DFT results

TiPd$_{7}$ in No. 187
functional: MS-B86bl
unit cell volume (8 atoms): 118.2 Å³

C14 TiCr$_{2}$ in No. 194
functional: r2SCAN
unit cell volume (12 atoms): 158.9 Å³
volume per atom: 13.24 Å³

ZrSi2-type hafnium disilicide
functional: LDA
unit cell volume (12 atoms): 186.5 Å³

W6PtAl in Pm-3
functional: EAM (force field)
unit cell volume: 133.7 Å³
number of atoms in the cell: 8

ZrPtSe$_{4}$ in No. 10
functional: vdW-DF-C09
unit cell volume (Z = 1): 135.6 Å³

Nb3V2Fe in P2/m
functional: PBEsol
unit cell volume (Z = 1): 88.06 Å³

Ag$_{2}$OF in No. 55
functional: r2SCAN
unit cell volume (Z = 4): 224.3 Å³

Sr$_{3}$CaO$_{4}$ in No. 221
functional: LDA
unit cell volume: 125.0 Å³
number of formula units Z: 1
volume per atom: 15.62 Å³

Mg2PbZnSe4 in I-42m
functional: B1WC
unit cell volume (Z = 2): 439.8 Å³

Ca$_{4}$IrAu in No. 15
functional: r2SCAN
unit cell volume (Z = 4): 673.7 Å³

tungstia in No. 113
functional: PBEsol
unit cell volume (Z = 4): 223.3 Å³

Na$_{3}$LiS$_{4}$ in No. 187
functional: SevenNet-l3i5 (machine-learned potential)
unit cell volume: 170.2 Å³
number of formula units Z: 1

Cu$_{2}$MnFeO$_{4}$ in No. 15
functional: PBE+U
unit cell volume (Z = 4): 344.6 Å³

TiNb$_{4}$ in No. 139
functional: PBE
unit cell volume (10 atoms): 178.9 Å³
volume per atom: 17.89 Å³

CdAl$_{3}$Sb$_{5}$ in No. 13
functional: r2SCAN+rVV10
unit cell volume (36 atoms): 1110 Å³

Ti$_{12}$Co$_{14}$Al$_{33}$ in No. 123
functional: r2SCAN
unit cell volume: 807.1 Å³
number of formula units Z: 1

TiSi$_{2}$O$_{6}$ in No. 5
functional: LDA
unit cell volume (Z = 2): 238.0 Å³

Sn$_{2}$PbSi in No. 122
functional: PBEsol
unit cell volume: 510.1 Å³
number of formula units Z: 4

Sr$_{2}$Pd$_{2}$Ag in No. 71
functional: r2SCAN
unit cell volume: 244.3 Å³
number of formula units Z: 2
volume per atom: 24.43 Å³

Ti$_{3}$NbMo$_{2}$Ga$_{5}$Ge$_{7}$ in No. 5
functional: OFR2
unit cell volume (36 atoms): 555.5 Å³

PtCu$_{3}$ in No. 187
functional: EAM (force field)
unit cell volume: 49.30 Å³
number of atoms in the cell: 4

Ga3As2Se in P-3m1
functional: PBEsol
unit cell volume (6 atoms): 114.5 Å³

CaZn$_{2}$Si in No. 166
functional: HSE06
unit cell volume (hexagonal axes, Z = 3): 247.9 Å³

SiGe in Pmma
functional: PBEsol
unit cell volume: 86.95 Å³
number of atoms in the cell: 4

aluminium in No. 225
functional: r2SCAN
unit cell volume (4 atoms): 63.36 Å³

CdZnHf$_{4}$N$_{3}$ in No. 186
functional: r2SCAN
unit cell volume (Z = 2): 259.6 Å³

Na$_{4}$EuGe$_{2}$S$_{6}$ in No. 5
functional: r2SCAN
unit cell volume: 592.0 Å³
number of atoms in the cell: 26
volume per atom: 22.77 Å³

V$_{4}$SeS$_{7}$ in No. 160
functional: rVV10
unit cell volume (hexagonal axes): 663.6 Å³
number of formula units Z: 3

zirconium orthogermanate in No. 119
functional: PBEsol
unit cell volume (Z = 2): 149.0 Å³

fcc cobalt metal
functional: PBEsol
unit cell volume: 41.53 Å³
number of atoms in the cell: 4

2H-metallic silver
functional: HSE06
unit cell volume: 35.61 Å³
number of atoms in the cell: 2

Bi2Sr4Rb3KAs2 in Imm2, orthorhombic
functional: PBEsol
unit cell volume (24 atoms): 1013 Å³
volume per atom: 42.21 Å³